Computed values

N2O [Pnma] by rev-vdW-DF2 → cell volume V 183.1 Å³, number of atoms in the cell 12